Computed values

Q: What does DFT-r2SCAN give for RuCr3As4 (P2/m, No. 10) (remark: another spin order may be lower)?
A: The net moment is 8.37 μB/formula unit.

Q: What does vdW-DF2 give for red bronze Mo3KO9 (C2/m, No. 12)?
A: The total magnetization per formula unit is 0.00 μ_B.